rhombohedral W2CoCuAl4 [R-3m] by r2SCAN meta-GGA => cell volume V (hexagonal axes, 24 atoms) 329.6 Å³, volume per atom 13.74 Å³